First-principles data

crystal; space group; case; functional; remark; result
yttrium oxytelluride (Y2O2Te); I4/mmm; at 10 GPa; PET-MAD-S 1.6 (machine-learned potential); -; "mean lattice thermal conductivity at 300 K 20.80 W/(m K); lattice thermal conductivity across the c axis at 300 K 25.25 W/(m K); lattice thermal conductivity along the c axis at 300 K 11.91 W/(m K); mean lattice thermal conductivity at 300 K with a single isotope of each element 21.66 W/(m K)"
CdZnO2; C222; -; r²SCAN; doubtful: two programs disagree under PBEsol; "mean lattice thermal conductivity at 300 K 9.411 W/(m K); mean lattice thermal conductivity at 300 K with a single isotope of each element 9.760 W/(m K)"
Mg2ZnO3; I4/mmm; -; PET-MAD-S 1.6 (machine-learned potential); -; "mean lattice thermal conductivity at 300 K 17.66 W/(m K); lattice thermal conductivity across the c axis at 300 K 19.37 W/(m K); mean lattice thermal conductivity at 300 K with a single isotope of each element 18.30 W/(m K)"